Computed values

We ran TM on MgZrSn in P4/nmm and found that its average DOS within approximately ±0.2 eV of the Fermi level is 0.476 states/eV per atom. We ran r2SCAN+SOC on Ba2ScBiN6 in P4/mmm (+1.6% uniaxial strain along [110]) and found that its average DOS within approximately ±0.2 eV of the Fermi level is 1.058 states/eV per atom, its E_strained − E_unstrained is 0.609 meV per atom and its uniaxial stress (tension positive) is 0.865 GPa. We ran r2SCAN+U on AgCu4(AsO4)3 in C2/c and found that its computed VBM–CBM gap is 1.5 eV. We ran HSE06 on C2H6ClN5 in P212121 and found that its computed VBM–CBM gap is 5.8 eV. We ran r²SCAN on Mn4AlSiC2 in P-6m2 and found that its aluminum electric field gradient (V_zz) is -2.47 ×10²¹ V/m², its quadrupole asymmetry parameter for aluminum is 0.00, its magnitude of the Al quadrupole coupling constant is 8.75 MHz, its highest nuclear quadrupole resonance frequency of aluminum is 2.63 MHz, its silicon electric field gradient (V_zz) is -6.29 ×10²¹ V/m² and its quadrupole asymmetry parameter for silicon is 0.00. We ran HSE06 on Ag2HgGeF8 in P2/m and found that its computed VBM–CBM gap is 2.9 eV. We ran r2SCAN+rVV10 on Ag2Sn3I8 in C2/m and found that its n(Ag 4d) per atom summed over filled states is 9.9, its VBM-referenced center of mass of the occupied Ag 4d partial DOS is -3.43 eV, its n(Sn 5s) per atom summed over filled states is 2.0, its VBM-referenced center of mass of the occupied Sn 5s partial DOS is -5.52 eV, its n(Sn 5p) per atom summed over filled states is 1.7 and its n(I 5p) per atom summed over filled states is 5.3. When ordered La2Mg0.5Zn2.5 in P4/mmm is calculated with r²SCAN, the unscreened Drude ħω_p is 3.61 eV, the minimum Drude plasma frequency over polarization directions is 2.85 eV, the ħω of the lowest plasmon is 11.76 eV, the localized surface plasmon resonance quality factor −ε_1/ε_2 at 633 nm is 0.59, the solar absorptivity of the opaque material is 32 % and the fraction of daylight transmitted by a 10-nm-thick film is 23 %. We ran r²SCAN on Zr3Cu4SiGe in P-6 and found that its ρ is 7.428 g/cc, its avg. NN distance r_NN is 2.510 Å, its lattice parameter along the a axis is 6.371 Å, its c-axis length is 3.998 Å and its average distance from the Zr site to its 15 nearest neighbors is 3.010 Å. We ran PBEsol on the HfIn (001) surface in Cmcm and found that its surface energy σ is 1.4 J/m2. We ran r²SCAN on La4AuGeO in Cmcm and found that its germanium electric field gradient (V_zz) is -6.97 ×10²¹ V/m², its quadrupole asymmetry parameter for germanium is 0.08, its magnitude of the Ge quadrupole coupling constant is 33.0 MHz, its highest nuclear quadrupole resonance frequency of germanium is 5.50 MHz, its oxygen electric field gradient (V_zz) is 4.59 ×10²¹ V/m² and its quadrupole asymmetry parameter for oxygen is 0.01. When YScUO6 in P-31c is calculated with r2SCAN shifted to the HSE06 gap, the long-wavelength refractive index is 2.03, the clamped-ion dielectric permittivity ε(∞) is 4.13, the index of refraction at 589 nm is 2.08, the zero-frequency electronic birefringence Δn(0) is 0.151, the birefringence value (Δn) at λ = 589 nm is 0.163 and the Abbe's number is 30. When a gallium vacancy defect in ordered Ga0.25Al0.75P in P-43m is calculated with HSE06, the (+1/+3) level relative to the valence band maximum is 0.71 eV, the (+1/+3) level's depth below the conduction band minimum is 1.61 eV, the (-1/+1) level relative to the valence band maximum is 1.18 eV, the (-1/+1) level's depth below the conduction band minimum is 1.13 eV, the (-2/-1) level relative to the valence band maximum is 1.25 eV and the (-2/-1) level's depth below the conduction band minimum is 1.06 eV. We ran r2SCAN + SOC on electrons in Ga3AsTe2Se in Cm (remark: The undoped crystal's own electrons and holes change the coefficient by 10 μV/K or more up to 10¹⁸ per cm³ at 900 K, and the second set's often at heavier doping and lower temperature too. Those values hang on the gap, and on giving electrons and holes the same relaxation time. r2SCAN usually makes a gap too narrow. HSE06 gives these bands a gap of 1.31 eV) and found that its Seebeck coefficient S at room temperature and doping concentration 1e+18 cm⁻³ is -293 uV/K, its Seebeck coefficient S at room temperature and doping concentration 1e+19 cm⁻³ is -168 uV/K, its Seebeck coefficient S at room temperature and doping concentration 1e+20 cm⁻³ is -80 uV/K and its Seebeck coefficient S at room temperature and doping concentration 1e+21 cm⁻³ is -25 uV/K. We ran r2SCAN+D4 on SbAsP6 in R3 and found that its heat of formation is 0.1 eV atom⁻¹. We ran GW (G0W0 from r2SCAN) on SbAlCl6 in C2/m (+1% biaxial strain in the (010) plane) and found that its computed VBM–CBM gap is 6.1 eV. We ran r²SCAN on Lu3Y5O12 in P1 and found that its single-crystal elastic constant C24 is -0.1 GPa, its single-crystal elastic constant C25 is -0.2 GPa, its single-crystal elastic constant C26 is -8.3 GPa, its single-crystal elastic constant C34 is -0.6 GPa, its single-crystal elastic constant C35 is -0.6 GPa and its single-crystal elastic constant C36 is 9.6 GPa. We ran r²SCAN on Zn3(AsO4)2 in P21/c and found that its Δa/a_0 in percent at a ΔV/V_0 of 1% is -0.02, its Δb/b (%) per 1% ΔV/V is 0.43 and its percent expansion of the c axis for 1% volume expansion is 0.32. When Ba2Ru3O9 in I23 is calculated with r²SCAN, the average Bader charge of Ba is 1.65 e, the average Bader charge of Ru is 2.02 e and the average Bader charge of O is -1.04 e. We ran r2SCAN+U on LiFe(HPO3)2 in I-42d and found that its heat of formation is -1.9 eV atom⁻¹. When K2SrSnTe4 in I-42m (-0.75% uniaxial strain along [100]) is calculated with r²SCAN (remark: without LO-TO splitting), the highest Γ-point phonon frequency is 180 cm⁻¹. When CS2 in P42/mnm (+2.25% biaxial strain in the (001) plane) is calculated with rVV10, the E_strained − E_unstrained is 0.405 meV per atom and the half-trace of the in-plane stress tensor (compression negative) is 0.138 GPa. When Rb2Na4P6O18·6H2O in P-1 is calculated with r²SCAN, the shear modulus G is 13.7 GPa, the modulus of elasticity is 35.2 GPa, the Poisson's ratio is 0.28, the ρ is 2.49 g/cc, the hydrostatic bulk modulus is 25.8 GPa and the A_U is 1.1. We ran r²SCAN on ordered CaPt3As0.5P0.5 in Pmmn and found that its absorptive part of the interband relative permittivity at 3 eV is 10 and its absorptive part of the interband relative permittivity at 5 eV is 5.8.